{"compound": "La4GaPS2", "space_group": "P2/m", "method": "r2SCAN+rVV10", "cell volume V [Å³]": 218.8, "number of formula units Z": 1}
{"compound": "rhombohedral BaInTeI", "space_group": "R3m", "method": "r2SCAN+rVV10", "cell volume V (hexagonal axes, 12 atoms) [Å³]": 519.1}
{"compound": "tetragonal Ag2RhF6", "space_group": "P4_2/mnm", "method": "DFT-r2SCAN", "cell volume V (18 atoms) [Å³]": 267.1, "volume per atom [Å³]": 14.84}
{"compound": "triclinic Mg6AuCd6Sn12P23", "space_group": "P1", "method": "HSEsol", "cell volume V (Z = 1) [Å³]": 1186, "volume per atom [Å³]": 24.71}
{"compound": "tetragonal Tm2PdPtSb2", "space_group": "P-4m2", "method": "DFT-PBEsol", "cell volume V [Å³]": 138.4, "number of atoms in the cell": 6}
{"compound": "Sc2Al", "space_group": "P63/mmc", "method": "optB86b-vdW", "cell volume V [Å³]": 125.4, "number of formula units Z": 2, "volume per atom [Å³]": 20.90}
{"compound": "orthorhombic Rb2TaNbO6", "space_group": "Pmm2", "method": "DFT-r2SCAN", "cell volume V (10 atoms) [Å³]": 135.4, "volume per atom [Å³]": 13.54}
{"compound": "tetragonal PtNiGe", "space_group": "P4/nmm", "method": "DFT-PBEsol", "cell volume V (Z = 2) [Å³]": 80.51}
{"compound": "triclinic Ti3O4", "space_group": "P1", "method": "r2SCAN+U", "cell volume V [Å³]": 152.9, "number of formula units Z": 2, "volume per atom [Å³]": 10.92}
{"compound": "monoclinic Sn2STe", "space_group": "Pm", "method": "DFT-PBE", "cell volume V [Å³]": 125.7, "number of atoms in the cell": 4}
{"compound": "tetragonal Al3Sb", "space_group": "I4/mmm", "method": "PET-OMat-S (machine-learned potential)", "cell volume V (Z = 2) [Å³]": 159.9}
{"compound": "triclinic YBiCo2Se5", "space_group": "P1", "method": "r2SCAN+rVV10", "cell volume V [Å³]": 430.7, "number of formula units Z": 2, "volume per atom [Å³]": 23.93}
{"compound": "CsCl-type MgAu", "method": "AM05", "cell volume V (Z = 1) [Å³]": 34.58, "volume per atom [Å³]": 17.29}
{"compound": "hexagonal PbZnS2", "space_group": "P-6m2", "method": "DFT (LDA)", "cell volume V [Å³]": 100.7, "number of atoms in the cell": 4, "volume per atom [Å³]": 25.18}
{"compound": "cubic LiCuTi4S8", "space_group": "F-43m", "method": "DFT-PBEsol", "cell volume V [Å³]": 979.8, "number of formula units Z": 4}
{"compound": "B2 TaRu", "space_group": "Pm-3m", "method": "r2SCAN+SOC", "cell volume V (Z = 1) [Å³]": 31.37}